Computed values

SnNi2Co2U (space group Imm2) by HSE (remark: doubtful: it includes the strain energy of another functional's geometry) => formation energy from the elements 0.10 eV/atom
Ir4Ni (space group R-3m) by r²SCAN => formation energy from the elements 0.02 eV/atom
Ti6MnRu5 (space group Immm), (123) surface, no spin by r²SCAN => surface energy γ 2.90 J/m²
α-hydrogen iodate by HSE06+D3 => magnetic moment 0.00 μB per atom
Sn3Ba7N2 (space group Cmmm) by r²SCAN => ωp 0.98 eV, root mean square (RMS) electron velocity on the Fermi surface 3.42 ×10⁵ m/s, ρ0λ product 185 ×10⁻¹⁶ Ω m², smallest intraband plasma frequency 0.55 eV, largest intraband plasma frequency 1.20 eV, ρλ along the most favorable axis 130 ×10⁻¹⁶ Ω m²
Al8La3Sr (space group P3m1) by r²SCAN => ωp 3.13 eV, root mean square (RMS) electron velocity on the Fermi surface 3.95 ×10⁵ m/s, ρ0λ product 21.8 ×10⁻¹⁶ Ω m², smallest intraband plasma frequency 3.08 eV, largest intraband plasma frequency 3.21 eV, ρλ along the most favorable axis 21.1 ×10⁻¹⁶ Ω m²
MgCaSrSi2O7 (space group P21) by r²SCAN => electronic part of the relative permittivity at the r²SCAN level 2.74
NbHfCAs (space group P-3m1) by r²SCAN => electronic DOS at the Fermi energy 0.16 per eV per atom
silicon(IV) oxide (space group Cc), (010) plane strained biaxially by +1.6%, remaining dimensions unchanged by HSE06+BSE => Eb^exc of the direct-exciton ground state 1.323 eV, refractive index n at 589 nm with electron-hole interaction 1.529 [experiment: unstrained SiO2 (tridymite, Cc): refractive index 1.47 (at 589 nm, average over directions); unstrained SiO2 (α-quartz, P3121): exciton binding energy 0.6 eV (single crystal, approximate, absorption edge minus first exciton peak)]
CaLa2Ru6P6 (space group Immm) by r²SCAN => partial DOS of Ca 3d states at EF per eV and Ca atom 0.31, partial DOS of La 5d states at EF per eV and La atom 0.69, partial DOS of La 4f states at EF per eV and La atom 0.12, partial DOS of Ru 4d states at EF per eV and Ru atom 0.38, partial DOS of P 3p states at EF per eV and P atom 0.20
Zr3Sc3Rh4In6 (space group Amm2) by PET-OMat-S (machine-learned potential) => mean atomic volume 20.2 Å^3/atom
Zn2La3Ge4 (space group C2/m) by r²SCAN => L* (CIELAB colour) 76, a* 1, b* coordinate in CIELAB colour space -2, metric chroma C*ab 2
ZrCo2Ge (space group Fm-3m) by r²SCAN => ε2^inter(3 eV) 22, ε2^inter(5 eV) 12
Na2CeCO7P (space group P21/m) by r2SCAN+U => closest C–O contact distance 1.25 Å, closest P–O contact distance 1.53 Å, closest Na–O contact distance 2.28 Å, closest Ce–O contact distance 2.37 Å
ordered NaCd0.5Zn1.5Al0.5Ga0.5Se4 (space group P1) by GGA-PBEsol => calculated lowest direct band-gap energy E_dir 1.444 eV
La4Te2Br3 (space group P-3m1) by r2SCAN+rVV10 => WF of the most easily formed facet in its most stable termination 3.69 eV
cuprite Cu2O(110)/cubic GeTe(110), fit 2 by r2SCAN+rVV10 => shortest nearest-neighbor distance across the interface 2.04 Å
Ga4AsSb3 (space group Pmm2) by HSE => calculated lowest direct band-gap energy E_dir 0.688 eV [experiment: GaAs0.25Sb0.75 (alloy, F-43m): band gap 0.68 eV (polycrystal, 300 K, optical)]
TlKO (space group C2/m), 300 K by r2SCAN+rVV10 => median mean free path (MFP) of heat-conducting phonons 29 nm, median vg (heat carriers) 1.5 km s⁻¹, median lifetime of heat-carrying phonons 18 ps
antipolar orthorhombic hafnium(IV) oxide, substitutional nickel on the hafnium site (Ni_Hf) by HSE => zero-phonon energy for electron capture at a centre of charge -1 4.66 eV, structural relaxation energy after a defect of charge -1 captures an electron 1.05 eV, average phonon energy for electron capture in charge state -1 60 meV, lower limit on the Huang–Rhys factor for electron capture by a center of charge -1 17.4, configuration-coordinate crossing-point barrier for electron capture by the -1 charge state 3.12 eV, emission maximum assuming radiative electron capture by a center of charge -1 3.61 eV
ReAl8Cd15Ag8O32 (space group P1) by r²SCAN => shear modulus μ 20 GPa, tensile modulus 55 GPa
Fm-3m Ir(111) on P-3m1 BaMg2Sb2(10-11), fit 2 by r2SCAN+rVV10 => shortest nearest-neighbor distance across the interface 2.68 Å, interface dipole Δ 2.58 eV
Cs2BrClF8 (space group Immm) by r²SCAN => size of the Br NMR quadrupolar coupling CQ 1165 MHz, highest ν_NQR(Br) 582 MHz, zz component of the Cl electric-field-gradient tensor in its principal axis system -75.4 ×10²¹ V/m², EFG asymmetry (Cl) 0.00, size of the Cl NMR quadrupolar coupling CQ 149 MHz, highest ν_NQR(Cl) 74.5 MHz
NiFe5 (space group P4/mmm), uniaxial strain ε = -3% along [001] by HSE (remark: not the ground state) => DOS within ~0.2 eV of EF 0.371 states/eV per atom, spin polarisation near the Fermi level -41.82 %, largest single-site spin moment (m_max) 3.277 Bohr magnetons, strain-induced change in total energy 0.795 meV/atom, stress along the uniaxial loading direction (positive for tension) -0.568 GPa